{"compound": "SrZrSi3O9", "space_group": "P-6c2", "system": "at 300 K", "method": "r²SCAN", "lattice thermal conductivity (a) [W/(m K)]": 2.7, "lattice thermal conductivity (b) [W/(m K)]": 2.7, "lattice thermal conductivity (c) [W/(m K)]": 4.0}
{"compound": "BaSb", "space_group": "P6̄2m", "system": "at 300 K", "method": "r2SCAN+rVV10", "lattice thermal conductivity (a) [W/(m K)]": 2.2, "lattice thermal conductivity (b) [W/(m K)]": 2.2, "lattice thermal conductivity (c) [W/(m K)]": 2.1}
{"compound": "Mg₂ScTaO₆", "space_group": "R3", "system": "at 300 K", "method": "r²SCAN", "lattice thermal conductivity (a) [W/(m K)]": 8.3, "lattice thermal conductivity (b) [W/(m K)]": 8.3, "lattice thermal conductivity (c) [W/(m K)]": 8.4}
{"compound": "MgAlCrO₄ spinel", "space_group": "Imma", "system": "at 300 K", "method": "r2SCAN+U", "lattice thermal conductivity (a) [W/(m K)]": 38, "lattice thermal conductivity (b) [W/(m K)]": 44, "lattice thermal conductivity (c) [W/(m K)]": 43}
{"compound": "NbS₄", "space_group": "C2/c", "system": "at 300 K", "method": "r2SCAN+rVV10", "lattice thermal conductivity [W/(m K)]": 6.1, "isotopically pure lattice thermal conductivity [W/(m K)]": 6.1, "lattice thermal conductivity in 100 nm grains [W/(m K)]": 4.1, "lattice thermal diffusivity [mm²/s]": 3.9, "isochoric heat capacity [MJ/(m³ K)]": 1.58, "heat capacity weighted anharmonic linewidth percent of frequency": 0.95}
{"compound": "La₂ScAlO₆", "space_group": "P2₁/c", "system": "at 600 K", "method": "r²SCAN", "lattice thermal conductivity (a) [W/(m K)]": 2.9, "lattice thermal conductivity (b) [W/(m K)]": 2.8, "lattice thermal conductivity (c) [W/(m K)]": 2.6}
{"compound": "ordered Mg₀.₂₅Zn₀.₇₅Se", "space_group": "P4̄3m", "system": "at 600 K", "method": "r²SCAN", "lattice thermal conductivity [W/(m K)]": 5.7, "isotopically pure lattice thermal conductivity [W/(m K)]": 5.8, "lattice thermal conductivity in 100 nm grains [W/(m K)]": 3.5, "lattice thermal diffusivity [mm²/s]": 3.3, "isochoric heat capacity [MJ/(m³ K)]": 1.73, "heat capacity weighted anharmonic linewidth percent of frequency": 2.4}
{"compound": "MnAl₂TiO₆", "space_group": "R3", "system": "at 300 K", "method": "r2SCAN+U", "lattice thermal conductivity [W/(m K)]": 10, "isotopically pure lattice thermal conductivity [W/(m K)]": 10, "lattice thermal conductivity in 100 nm grains [W/(m K)]": 5.9, "lattice thermal diffusivity [mm²/s]": 3.3, "isochoric heat capacity [MJ/(m³ K)]": 3.08, "heat capacity weighted anharmonic linewidth percent of frequency": 1.7}
{"compound": "Ca₂Cr₃O₈", "space_group": "P1̄", "system": "at 300 K", "method": "r2SCAN+U", "lattice thermal conductivity [W/(m K)]": 10, "isotopically pure lattice thermal conductivity [W/(m K)]": 10, "lattice thermal conductivity in 100 nm grains [W/(m K)]": 6.3, "lattice thermal diffusivity [mm²/s]": 3.8, "isochoric heat capacity [MJ/(m³ K)]": 2.63, "heat capacity weighted anharmonic linewidth percent of frequency": 1.6}
{"compound": "α-quartz SiO2", "space_group": "P3221", "system": "at 600 K", "method": "r²SCAN", "lattice thermal conductivity [W/(m K)]": 3.2, "isotopically pure lattice thermal conductivity [W/(m K)]": 3.2, "lattice thermal conductivity in 100 nm grains [W/(m K)]": 3.0, "lattice thermal diffusivity [mm²/s]": 1.2, "isochoric heat capacity [MJ/(m³ K)]": 2.72, "heat capacity weighted anharmonic linewidth percent of frequency": 4.3}
{"compound": "HfAuGa", "space_group": "F4̄3m", "system": "at 300 K", "method": "r²SCAN", "lattice thermal conductivity [W/(m K)]": 17, "isotopically pure lattice thermal conductivity [W/(m K)]": 17, "lattice thermal conductivity in 100 nm grains [W/(m K)]": 7.4, "lattice thermal diffusivity [mm²/s]": 8.4, "isochoric heat capacity [MJ/(m³ K)]": 1.98, "heat capacity weighted anharmonic linewidth percent of frequency": 0.46}
{"compound": "lutetium hafnate", "space_group": "C2/m", "system": "at 300 K", "method": "r²SCAN", "lattice thermal conductivity (a) [W/(m K)]": 4.7, "lattice thermal conductivity (b) [W/(m K)]": 4.2, "lattice thermal conductivity (c) [W/(m K)]": 4.0}